When a (3 0 1)-oriented Cu8Ge surface (space group I4/mmm) is calculated with r2SCAN (remark: on (301), next to Cu), the r2SCAN activation energy for dissociation of adsorbed H2O is 1.23 eV, the ΔE‡_diss from H2O(g) (r²SCAN) is 0.89 eV, the r2SCAN energy of H2O fragments coadsorbed on neighboring sites is -0.50 eV and the ETS for H2O dissociation in r2SCAN is 0.893 eV.

When the (10-12) surface of Y2NpRu3 (space group P63/mmc) is calculated with r2SCAN (remark: on (10−12), O next to Y, H to Np, Ru and Y), the r2SCAN activation energy for dissociation of adsorbed H2O is 0.21 eV and the ETS for H2O dissociation in r2SCAN is -0.793 eV.